Calculated properties

crystal & space group & functional & result \\
\hline
Ba$_{2}$CuPd$_{3}$Sn$_{4}$ & P$\bar{4}$m2, No. 115 & r2SCAN & interband ε2 (3 eV) 5.8; interband ε2 (5 eV) 6.3 \\
Bi$_{2}$GaPd$_{3}$ & Cmc2$_{1}$, No. 36 & r2SCAN & interband ε2 (0.5 eV) 97; interband ε2 (0.75 eV) 82; interband ε2 (1 eV) 68; interband ε2 (1.25 eV) 46; interband ε2 (1.5 eV) 32; interband ε2 (2 eV) 20 \\
Ir$_{7}$V$_{3}$ & C2/m, No. 12 & r2SCAN & interband ε2 (3 eV) 31; interband ε2 (5 eV) 9.9 \\
Ba5Al5Si & P-6m2 & r2SCAN & interband ε2 (0.5 eV) 20; interband ε2 (0.75 eV) 18; interband ε2 (1 eV) 29; interband ε2 (1.25 eV) 26; interband ε2 (1.5 eV) 18; interband ε2 (2 eV) 20 \\